Computed values

formula, space group, method, "resistivity times mean free path, ρλ (along c) [10⁻¹⁶ Ω m²]"
Sr2Au3Sn, R-3m, r²SCAN, 11.19